DFT results

## hexagonal TlScS₂ (space group P6₃/mmc, no. 194), electrons in the conduction band
r²SCAN+SOC results
remark: The undoped crystal's own electrons and holes change the coefficient by 10 μV/K or more up to 10¹⁸ per cm³ at 900 K, and the second set's often at heavier doping and lower temperature too. Those values hang on the gap, and on giving electrons and holes the same relaxation time. r2SCAN usually makes a gap too narrow. HSE06 gives these bands a gap of 1.27 eV
Seebeck coefficient (1e+18 cm⁻³ doping, 300 K): -602 uV/K
Seebeck coefficient (1e+19 cm⁻³ doping, 300 K): -408 uV/K
Seebeck coefficient (1e+20 cm⁻³ doping, 300 K): -238 uV/K
Seebeck coefficient (1e+21 cm⁻³ doping, 300 K): -109 uV/K

## hexagonal LiIr₂SnSi₂ (space group P6₃/mmc, no. 194)
r²SCAN, with independent particles results
imaginary part of the film's refractive index at 193 nm: 2.14
n (film, λ = 193 nm): 2.39
thickness needed to block 193 nm light to OD 3: 48 nm

## monoclinic YSc₃S₆ (space group P2₁/m, no. 11), at 600 kelvin
r²SCAN results
κL,a: 1.1 W/(m·K)
b-direction phonon thermal conductivity kph: 2.4 W/(m·K)
lattice thermal conductivity κl in the c direction: 1.6 W/(m·K)

## tetragonal MgHgSi₂P₄ (space group I-4, no. 82), temperature: 300
HSE06 results
HSE06 κph(300 K) along the crystallographic c axis from the Peierls–Boltzmann equation: 7.35 W/(m·K)